{"compound": "KNp2Se6", "space_group": "Immm", "method": "r²SCAN", "unit cell volume [Å³]": 516.4, "number of formula units Z": 2}
{"compound": "tetragonal Cr1 O6 Sr2 Ta1", "space_group": "I4/m", "method": "Hartree-Fock", "remark": "not the ground state", "unit cell volume [Å³]": 251.6, "number of formula units Z": 2}
{"compound": "orthorhombic Co1 Ni1 Pd2", "space_group": "Pmm2", "method": "PET-OMat-S (machine-learned potential)", "unit cell volume (4 atoms) [Å³]": 52.97, "volume per atom [Å³]": 13.24}
{"compound": "orthorhombic Ag2 As1 Bi1 Se4", "space_group": "Imma", "method": "PBEsol", "unit cell volume [Å³]": 713.0, "number of atoms in the cell": 32}